Within r2SCAN+rVV10 shifted to the HSE06 gap, BaCu2Sb2Se6 (#2) is found to have a zero-frequency electronic refractive index of 3.30, a clamped-ion dielectric permittivity ε(∞) of 10.9, a n at 589 nm of 3.44, a Δn (long-wavelength limit) of 0.668, a birefringence at a wavelength of 589 nm of 0.529 and a direct optical absorption onset E_onset at 1 μm⁻¹ of 1.02 eV.

Within r2SCAN+rVV10 shifted to the HSE06 gap, ordered Rb0.2K0.8Br (#71) is found to have a zero-frequency electronic refractive index of 1.61, a clamped-ion dielectric permittivity ε(∞) of 2.59, a n at 589 nm of 1.63, a Δn (long-wavelength limit) of 0.001, a birefringence at a wavelength of 589 nm of 0.001 and an Abbe's number of 39.

Within r2SCAN+rVV10 shifted to the HSE06 gap, Ba2HOBr (#67) is found to have a zero-frequency electronic refractive index of 1.87, a clamped-ion dielectric permittivity ε(∞) of 3.49, a n at 589 nm of 1.91, a Δn (long-wavelength limit) of 0.035, a birefringence at a wavelength of 589 nm of 0.040 and an Abbe's number of 29.

AcRhF7 (#4) was studied in r2SCAN shifted to the HSE06 gap, where its zero-frequency electronic refractive index equals 1.64, its clamped-ion dielectric permittivity ε(∞) equals 2.70, its n at 589 nm equals 1.68, its Δn (long-wavelength limit) equals 0.060, its birefringence at a wavelength of 589 nm equals 0.072 and its direct optical absorption onset E_onset at 1 μm⁻¹ equals 2.52 eV.

Within r2SCAN+rVV10 shifted to the HSE06 gap, In2S3 (#109) is found to have a zero-frequency electronic refractive index of 2.17, a clamped-ion dielectric permittivity ε(∞) of 4.71, a n at 589 nm of 2.28, a Δn (long-wavelength limit) of 0.042, a birefringence at a wavelength of 589 nm of 0.038 and an Abbe's number of 13. Measurements on In2S3 (I41/amd) find an electronic permittivity of 6.5. Measurements on In2S3 (γ, P-3m1) find a refractive index of 2.84 (300 K, Sb-doped).

Within r2SCAN+rVV10 shifted to the HSE06 gap, Sr5Sb3F (#140) is found to have a zero-frequency electronic refractive index of 2.95, a clamped-ion dielectric permittivity ε(∞) of 8.70, a n at 589 nm of 3.55, a Δn (long-wavelength limit) of 0.136, a birefringence at a wavelength of 589 nm of 0.063 and a direct optical absorption onset E_onset at 1 μm⁻¹ of 1.34 eV.

Within r2SCAN+rVV10 shifted to the HSE06 gap, BaCa2P2 (P-3m1) is found to have a zero-frequency electronic refractive index of 2.48, a clamped-ion dielectric permittivity ε(∞) of 6.16, a n at 589 nm of 2.85, a Δn (long-wavelength limit) of 0.037, a birefringence at a wavelength of 589 nm of 0.050 and a direct optical absorption onset E_onset at 1 μm⁻¹ of 2.25 eV.

Within r2SCAN+U shifted to the HSE06 gap, CoGa(BO3)2 (R-3) is found to have a zero-frequency electronic refractive index of 2.00, a clamped-ion dielectric permittivity ε(∞) of 3.99, a n at 589 nm of 2.05, a Δn (long-wavelength limit) of 0.123, a birefringence at a wavelength of 589 nm of 0.137 and an Abbe's number of 27.

Nd(SeO3)Cl (#62) was studied in r2SCAN shifted to the HSE06 gap, where its zero-frequency electronic refractive index equals 1.91, its clamped-ion dielectric permittivity ε(∞) equals 3.66, its n at 589 nm equals 1.95, its Δn (long-wavelength limit) equals 0.030, its birefringence at a wavelength of 589 nm equals 0.033 and its Abbe's number equals 38.

Ba2CdSe3 (#62) was studied in r2SCAN+rVV10 shifted to the HSE06 gap, where its zero-frequency electronic refractive index equals 2.38, its clamped-ion dielectric permittivity ε(∞) equals 5.64, its n at 589 nm equals 2.54, its Δn (long-wavelength limit) equals 0.025, its birefringence at a wavelength of 589 nm equals 0.031 and its direct optical absorption onset E_onset at 1 μm⁻¹ equals 2.67 eV.

Within r2SCAN+rVV10 shifted to the HSE06 gap, SrAu2Te2 (#141) is found to have a zero-frequency electronic refractive index of 2.72, a clamped-ion dielectric permittivity ε(∞) of 7.40, a n at 589 nm of 3.03, a Δn (long-wavelength limit) of 0.236, a birefringence at a wavelength of 589 nm of 0.353 and a direct optical absorption onset E_onset at 1 μm⁻¹ of 2.03 eV.

RbNa2Au3As2 (#166) was studied in r2SCAN+rVV10 shifted to the HSE06 gap, where its zero-frequency electronic refractive index equals 3.79, its clamped-ion dielectric permittivity ε(∞) equals 14.3, its n at 589 nm equals 3.77, its Δn (long-wavelength limit) equals 0.909, its birefringence at a wavelength of 589 nm equals 0.503 and its direct optical absorption onset E_onset at 1 μm⁻¹ equals 0.66 eV.

Pb2CdBr6 (#147) was studied in r2SCAN+rVV10 shifted to the HSE06 gap, where its zero-frequency electronic refractive index equals 2.18, its clamped-ion dielectric permittivity ε(∞) equals 4.77, its n at 589 nm equals 2.28, its Δn (long-wavelength limit) equals 0.091, its birefringence at a wavelength of 589 nm equals 0.105 and its Abbe's number equals 17.

Within r2SCAN shifted to the HSE06 gap, Cs2Pt(SeO3)2 (#12) is found to have a zero-frequency electronic refractive index of 1.81, a clamped-ion dielectric permittivity ε(∞) of 3.29, a n at 589 nm of 1.86, a Δn (long-wavelength limit) of 0.160, a birefringence at a wavelength of 589 nm of 0.187 and an Abbe's number of 26.

CuAuF4 (#2) was studied in r2SCAN shifted to the HSE06 gap, where its zero-frequency electronic refractive index equals 1.90, its clamped-ion dielectric permittivity ε(∞) equals 3.62, its n at 589 nm equals 2.04, its Δn (long-wavelength limit) equals 0.336, its birefringence at a wavelength of 589 nm equals 0.453 and its Abbe's number equals 6.1.

Within r2SCAN shifted to the HSE06 gap, Na5Tb4Si4O16F (#82) is found to have a zero-frequency electronic refractive index of 1.70, a clamped-ion dielectric permittivity ε(∞) of 2.88, a n at 589 nm of 1.71, a Δn (long-wavelength limit) of 0.007, a birefringence at a wavelength of 589 nm of 0.007 and an Abbe's number of 62.